First-principles data

When CuAlGeSe4 in I-4 is calculated with r2SCAN meta-GGA, the per-axis rms displacement of Cu atoms from equilibrium at 298 K is 0.127 angstrom, the per-axis rms displacement of Al atoms from equilibrium at 298 K is 0.102 angstrom, the per-axis rms displacement of Ge atoms from equilibrium at 298 K is 0.094 angstrom and the per-axis rms displacement of Se atoms from equilibrium at 298 K is 0.101 angstrom.
We ran r2SCAN meta-GGA on orthorhombic cesium chlorochromate in Pnma and found that its per-axis rms displacement of Cs atoms from equilibrium at 298 K is 0.171 angstrom, its per-axis rms displacement of Cr atoms from equilibrium at 298 K is 0.154 angstrom, its per-axis rms displacement of Cl atoms from equilibrium at 298 K is 0.192 angstrom and its per-axis rms displacement of O atoms from equilibrium at 298 K is 0.192 angstrom.
When AuSiAs in C2 is calculated with r2SCAN meta-GGA, the per-axis rms displacement of Au atoms from equilibrium at 298 K is 0.081 angstrom, the per-axis rms displacement of Si atoms from equilibrium at 298 K is 0.082 angstrom and the per-axis rms displacement of As atoms from equilibrium at 298 K is 0.081 angstrom.
When low-temperature monoclinic bismuth phosphate is calculated with r2SCAN meta-GGA, the per-axis rms displacement of Bi atoms from equilibrium at 298 K is 0.091 angstrom, the per-axis rms displacement of P atoms from equilibrium at 298 K is 0.070 angstrom and the per-axis rms displacement of O atoms from equilibrium at 298 K is 0.096 angstrom.
When orthorhombic YIrAl in Pnma is calculated with r2SCAN meta-GGA, the per-axis rms displacement of Y atoms from equilibrium at 298 K is 0.081 angstrom, the per-axis rms displacement of Ir atoms from equilibrium at 298 K is 0.079 angstrom and the per-axis rms displacement of Al atoms from equilibrium at 298 K is 0.084 angstrom.
We ran r2SCAN meta-GGA on SrAl2C2 in P-3m1 and found that its per-axis rms displacement of Sr atoms from equilibrium at 298 K is 0.073 angstrom, its per-axis rms displacement of Al atoms from equilibrium at 298 K is 0.062 angstrom and its per-axis rms displacement of C atoms from equilibrium at 298 K is 0.067 angstrom.
We ran r2SCAN meta-GGA on Ca4SiN4 in P21/c and found that its per-axis rms displacement of Ca atoms from equilibrium at 298 K is 0.084 angstrom, its per-axis rms displacement of Si atoms from equilibrium at 298 K is 0.065 angstrom and its per-axis rms displacement of N atoms from equilibrium at 298 K is 0.083 angstrom.
We ran r2SCAN meta-GGA on La2YScS6 in P21/c and found that its per-axis rms displacement of La atoms from equilibrium at 298 K is 0.103 angstrom, its per-axis rms displacement of Y atoms from equilibrium at 298 K is 0.088 angstrom, its per-axis rms displacement of Sc atoms from equilibrium at 298 K is 0.089 angstrom and its per-axis rms displacement of S atoms from equilibrium at 298 K is 0.103 angstrom.
We ran r2SCAN meta-GGA on ε-cobalt in P4132 and found that its per-axis rms displacement of Co atoms from equilibrium at 298 K is 0.084 angstrom.
We ran r2SCAN meta-GGA on cubic Mg3Pt2Al in Fd-3m and found that its per-axis rms displacement of Mg atoms from equilibrium at 298 K is 0.091 angstrom, its per-axis rms displacement of Pt atoms from equilibrium at 298 K is 0.075 angstrom and its per-axis rms displacement of Al atoms from equilibrium at 298 K is 0.080 angstrom.
When monoclinic SrInF5 in C2/c is calculated with r2SCAN meta-GGA, the per-axis rms displacement of Sr atoms from equilibrium at 298 K is 0.089 angstrom, the per-axis rms displacement of In atoms from equilibrium at 298 K is 0.074 angstrom and the per-axis rms displacement of F atoms from equilibrium at 298 K is 0.102 angstrom.
We ran r2SCAN+rVV10 on Ba2CuAsO in P21/m and found that its per-axis rms displacement of Ba atoms from equilibrium at 298 K is 0.098 angstrom, its per-axis rms displacement of Cu atoms from equilibrium at 298 K is 0.101 angstrom, its per-axis rms displacement of As atoms from equilibrium at 298 K is 0.095 angstrom and its per-axis rms displacement of O atoms from equilibrium at 298 K is 0.113 angstrom.
We ran r2SCAN meta-GGA on skutterudite rhodium triantimonide and found that its per-axis rms displacement of Rh atoms from equilibrium at 298 K is 0.062 angstrom and its per-axis rms displacement of Sb atoms from equilibrium at 298 K is 0.074 angstrom.
When C15 CaPd2 is calculated with r2SCAN meta-GGA, the per-axis rms displacement of Ca atoms from equilibrium at 298 K is 0.107 angstrom and the per-axis rms displacement of Pd atoms from equilibrium at 298 K is 0.092 angstrom.
We ran r2SCAN+rVV10 on hexagonal ordered W0.5Mo0.5Se2 in P-6m2 and found that its per-axis rms displacement of W atoms from equilibrium at 298 K is 0.067 angstrom, its per-axis rms displacement of Mo atoms from equilibrium at 298 K is 0.069 angstrom and its per-axis rms displacement of Se atoms from equilibrium at 298 K is 0.076 angstrom.
We ran r2SCAN+U on orthorhombic NiScGaO4 in Imma and found that its per-axis rms displacement of Ni atoms from equilibrium at 298 K is 0.065 angstrom, its per-axis rms displacement of Sc atoms from equilibrium at 298 K is 0.064 angstrom, its per-axis rms displacement of Ga atoms from equilibrium at 298 K is 0.061 angstrom and its per-axis rms displacement of O atoms from equilibrium at 298 K is 0.069 angstrom.
When Co5GaAl4 in P4/mmm is calculated with r2SCAN meta-GGA, the per-axis rms displacement of Co atoms from equilibrium at 298 K is 0.059 angstrom, the per-axis rms displacement of Ga atoms from equilibrium at 298 K is 0.061 angstrom and the per-axis rms displacement of Al atoms from equilibrium at 298 K is 0.062 angstrom.
When AgMg2AlTe4 in I-42m is calculated with r2SCAN+rVV10, the per-axis rms displacement of Ag atoms from equilibrium at 298 K is 0.174 angstrom, the per-axis rms displacement of Mg atoms from equilibrium at 298 K is 0.141 angstrom, the per-axis rms displacement of Al atoms from equilibrium at 298 K is 0.121 angstrom and the per-axis rms displacement of Te atoms from equilibrium at 298 K is 0.127 angstrom.
We ran r2SCAN+rVV10 on monoclinic PbInBr3 in P21/m and found that its per-axis rms displacement of Pb atoms from equilibrium at 298 K is 0.165 angstrom, its per-axis rms displacement of In atoms from equilibrium at 298 K is 0.219 angstrom and its per-axis rms displacement of Br atoms from equilibrium at 298 K is 0.188 angstrom.
We ran r2SCAN meta-GGA on Na2MoO3(SeO3) in P213 and found that its per-axis rms displacement of Na atoms from equilibrium at 298 K is 0.133 angstrom, its per-axis rms displacement of Mo atoms from equilibrium at 298 K is 0.091 angstrom, its per-axis rms displacement of Se atoms from equilibrium at 298 K is 0.090 angstrom and its per-axis rms displacement of O atoms from equilibrium at 298 K is 0.119 angstrom.
We ran r2SCAN meta-GGA on tetragonal europium hydride bromide in P4/nmm and found that its per-axis rms displacement of Eu atoms from equilibrium at 298 K is 0.104 angstrom, its per-axis rms displacement of H atoms from equilibrium at 298 K is 0.159 angstrom and its per-axis rms displacement of Br atoms from equilibrium at 298 K is 0.113 angstrom.
We ran r2SCAN meta-GGA on cubic Ho3Cu3Sb4 in I-43d and found that its per-axis rms displacement of Ho atoms from equilibrium at 298 K is 0.088 angstrom, its per-axis rms displacement of Cu atoms from equilibrium at 298 K is 0.087 angstrom and its per-axis rms displacement of Sb atoms from equilibrium at 298 K is 0.075 angstrom.
We ran r2SCAN meta-GGA on cubic Ba2ScIrO6 in Fm-3m and found that its per-axis rms displacement of Ba atoms from equilibrium at 298 K is 0.074 angstrom, its per-axis rms displacement of Sc atoms from equilibrium at 298 K is 0.062 angstrom, its per-axis rms displacement of Ir atoms from equilibrium at 298 K is 0.048 angstrom and its per-axis rms displacement of O atoms from equilibrium at 298 K is 0.080 angstrom.
When CuGaGeS4 in I-4 is calculated with r2SCAN meta-GGA, the per-axis rms displacement of Cu atoms from equilibrium at 298 K is 0.116 angstrom, the per-axis rms displacement of Ga atoms from equilibrium at 298 K is 0.094 angstrom, the per-axis rms displacement of Ge atoms from equilibrium at 298 K is 0.085 angstrom and the per-axis rms displacement of S atoms from equilibrium at 298 K is 0.094 angstrom.
We ran r2SCAN+rVV10 on orthorhombic BaSrMgSbAs in Cmc21 and found that its per-axis rms displacement of Ba atoms from equilibrium at 298 K is 0.107 angstrom, its per-axis rms displacement of Sr atoms from equilibrium at 298 K is 0.113 angstrom, its per-axis rms displacement of Mg atoms from equilibrium at 298 K is 0.112 angstrom, its per-axis rms displacement of Sb atoms from equilibrium at 298 K is 0.099 angstrom and its per-axis rms displacement of As atoms from equilibrium at 298 K is 0.105 angstrom.
We ran r2SCAN meta-GGA on alpha-strontium phosphate and found that its per-axis rms displacement of Sr atoms from equilibrium at 298 K is 0.092 angstrom, its per-axis rms displacement of P atoms from equilibrium at 298 K is 0.070 angstrom and its per-axis rms displacement of O atoms from equilibrium at 298 K is 0.101 angstrom.
When orthorhombic ZnBeSe2 in Pna21 is calculated with r2SCAN meta-GGA, the per-axis rms displacement of Zn atoms from equilibrium at 298 K is 0.101 angstrom, the per-axis rms displacement of Be atoms from equilibrium at 298 K is 0.097 angstrom and the per-axis rms displacement of Se atoms from equilibrium at 298 K is 0.083 angstrom.
When hexagonal Cs2SnGe3O9 in P63/m is calculated with r2SCAN meta-GGA, the per-axis rms displacement of Cs atoms from equilibrium at 298 K is 0.117 angstrom, the per-axis rms displacement of Sn atoms from equilibrium at 298 K is 0.069 angstrom, the per-axis rms displacement of Ge atoms from equilibrium at 298 K is 0.073 angstrom and the per-axis rms displacement of O atoms from equilibrium at 298 K is 0.112 angstrom.
When monoclinic BaMnGaF7 in C2/c is calculated with r2SCAN+U, the per-axis rms displacement of Ba atoms from equilibrium at 298 K is 0.101 angstrom, the per-axis rms displacement of Mn atoms from equilibrium at 298 K is 0.104 angstrom, the per-axis rms displacement of Ga atoms from equilibrium at 298 K is 0.086 angstrom and the per-axis rms displacement of F atoms from equilibrium at 298 K is 0.123 angstrom.
We ran r2SCAN meta-GGA on ScGe in Cmcm and found that its per-axis rms displacement of Sc atoms from equilibrium at 298 K is 0.076 angstrom and its per-axis rms displacement of Ge atoms from equilibrium at 298 K is 0.076 angstrom.
We ran r2SCAN meta-GGA on orthorhombic Ba3ZrF10 in Cmcm and found that its per-axis rms displacement of Ba atoms from equilibrium at 298 K is 0.100 angstrom, its per-axis rms displacement of Zr atoms from equilibrium at 298 K is 0.079 angstrom and its per-axis rms displacement of F atoms from equilibrium at 298 K is 0.128 angstrom.
When monoclinic tantalum triselenide in P21/m is calculated with r2SCAN+rVV10, the per-axis rms displacement of Ta atoms from equilibrium at 298 K is 0.075 angstrom and the per-axis rms displacement of Se atoms from equilibrium at 298 K is 0.085 angstrom.